formula; symmetry; method; result
NbCo2Ni; R-3m; r²SCAN; "Nb 4d contribution to N(EF) in states per eV per Nb atom 0.19; Co 3d contribution to N(EF) in states per eV per Co atom 0.51; Ni 3d contribution to N(EF) in states per eV per Ni atom 0.48"
intermetallic Sc4AgInGa2; R-3m; r²SCAN; "Sc 3d contribution to N(EF) in states per eV per Sc atom 1.13; Ag 4d contribution to N(EF) in states per eV per Ag atom 0.16; In 5s contribution to N(EF) in states per eV per In atom 0.024; In 5p contribution to N(EF) in states per eV per In atom 0.35; Ga 4s contribution to N(EF) in states per eV per Ga atom 0.023; Ga 4p contribution to N(EF) in states per eV per Ga atom 0.19"